Crystal; Space group; Theory; Remark; Magnetic moment [μB/formula unit]
NbMnB3; Cmcm; r2SCAN; -; 0.00
cobalt metaphosphate (CoP2O6); C2/c; r2SCAN+U; -; 1.50
Cd3MgSi4As8; P1; HSEsol; -; 0.00
Sc2Ba3O7; I4/mmm; r2SCAN; -; 2.00
potassium sulfide (K2S); Fm-3m; r2SCAN+rVV10; -; 0.00
HgSb; Pbca; r2SCAN; -; 0.00
orthorhombic ZnGeN2; Pna21; HSE06; -; 0.00
Zn6TiMg2; P6/mmm; r2SCAN; -; 1.33
GaNi3Mo6N2; C2; r2SCAN; -; 0.00
NpCs2Br6; Fm-3m; PBEsol+SOC; not the ground state; 2.68
Cu2Ir2RhCo; Pmm2; PBEsol; another spin order may be lower; 2.12
Al3Ni2La; P6/mmm; r2SCAN; -; 0.00
Ba2CoMoO6; P4/mmm; PW91; another spin order may be lower; 2.89
K3LaTb2S6; C2/m; r2SCAN; another spin order may be lower; 12.0
CaPd3; R-3m; r2SCAN; -; 0.00
Te2SeO7; Pmn21; r2SCAN; -; 0.00